Calculated properties

Ag3ReBr7 in #8 by r2SCAN+rVV10 shifted to the HSE06 gap => computed onset above band gap 0.14 eV, onset of direct absorption at 10 per μm 2.74 eV, direct absorption at 589 nm 0.00 per μm, efficiency of an ideal solar cell 0.5 μm thick by direct absorption 13.5 %
Hf3TiZn8 in #156 by r2SCAN meta-GGA => resistivity times mean free path along worst axis 58.7 ×10⁻¹⁶ Ω m²
VMnAs in P4/nmm by r2SCAN + SOC => magnetic anisotropy constant -0.69 MJ/m³, magnetic anisotropy energy -0.19 meV per magnetic atom
MgRh4Sn6 in #121 by r2SCAN meta-GGA => colour CIELAB (L*) 74, colour CIELAB (a*) -2, colour CIELAB (b*) -2, colour CIELAB (C*) 3
ThNi2Zn in #166 by r2SCAN meta-GGA => reflectance (450 nm) 54 %, reflectance (550 nm) 61 %, reflectance (633 nm) 60 %, reflectance (650 nm) 60 %
Pb3Se2Br2 in #12 by HSE06 hybrid DFT => computed least direct gap 1.69 eV, computed band gap with spin-orbit coupling 1.14 eV, computed least direct gap with spin-orbit coupling 1.14 eV; vs experimental value: Pb3Se2Br2 (cubic): band gap = 1.48 eV
HfPd12Au6 in R-3 by r2SCAN meta-GGA => plasma frequency 3.84 eV, rms Fermi velocity 5.04 ×10⁵ m/s, resistivity times mean free path 19.4 ×10⁻¹⁶ Ω m², lowest plasma frequency 3.17 eV, highest plasma frequency 4.91 eV, resistivity times mean free path along best axis 12.2 ×10⁻¹⁶ Ω m²
CrRu2Pt6 in #12 by DFT (PBEsol) (remark: not the ground state) => formation energy -0.01 eV/atom
PdNiO2 in #166 by r2SCAN meta-GGA => volume 10.6 Å³/atom
Zr3Co in #63 by r2SCAN meta-GGA => permittivity at 633 nm (ε1) -0.75, permittivity at 633 nm (ε2) 26
InSbO4 in #14, at 600 K by r2SCAN meta-GGA => frequency below which heat is carried in 100 nm grains (50%) 108 cm-1, frequency below which heat is carried in 100 nm grains (90%) 248 cm-1
BaLa5Te8 in I-4 by r2SCAN+rVV10 => resistivity times mean free path along worst axis 53.1 ×10⁻¹⁶ Ω m²
Hf2PdAg3 in #99 by MS-B86bl (remark: doubtful: it includes the strain energy of another functional's geometry) => formation energy -0.32 eV/atom
Y3RhPd2In3 in P-62m by r2SCAN meta-GGA => electrons per atom (filled shells, Y 4d) 2.0, band centre from the Fermi level (filled shells, Y 4d) -2.29 eV, electrons per atom (filled shells, Rh 4d) 8.5, band centre from the Fermi level (filled shells, Rh 4d) -2.21 eV, electrons per atom (filled shells, Pd 4d) 9.3, band centre from the Fermi level (filled shells, Pd 4d) -3.39 eV
C13H13N3O6 in #2 by HSE06 hybrid DFT => computed band gap 3.88 eV
zircon-type HfSiO4(101) on β-Li3Sb(110) by r2SCAN+rVV10 with HSE06 band edges => valence offset (film less substrate) -5.11 eV, conduction offset (film less substrate) 1.16 eV
TlPt2Se3 in #164, substitutional chlorine on the selenium site, in the growth that favours it most by r2SCAN with HSE06 band edges => formation energy with Fermi level at valence band top (charge +1) 0.84 eV, formation energy with Fermi level at valence band top (charge 0) 1.35 eV, formation energy with Fermi level at valence band top (charge -1) 2.21 eV
K3ErBi2Te6 in #12 by HSE06 hybrid DFT (remark: 4f levels left out) => computed least direct gap 2.44 eV
YAlGeO5 in Pbam, at 600 K by r2SCAN meta-GGA => frequency below which heat is carried in 100 nm grains (50%) 99 cm-1, frequency below which heat is carried in 100 nm grains (90%) 397 cm-1
Ti3WC4 in #139 by r2SCAN meta-GGA => states at the Fermi level per eV per atom of its element (Ti 3d) 0.33, states at the Fermi level per eV per atom of its element (W 5d) 0.52, states at the Fermi level per eV per atom of its element (C 2p) 0.14
LiCdAlTe3 in Cm by PET-MAD-S 1.6 (machine-learned potential) => volume 31.5 Å³/atom
ThPd5Ag2 in I4/mmm by r2SCAN meta-GGA => formation energy -0.55 eV/atom
Mo3Se2S4 in #187 by r2SCAN+rVV10 (remark: has imaginary modes) => most imaginary phonon frequency -12 cm-1, highest phonon frequency 466 cm-1
GdIrGe2 in Immm by r2SCAN meta-GGA => elastic constant (C44) 71.2 GPa, elastic constant (C55) 40.1 GPa, elastic constant (C66) 63.5 GPa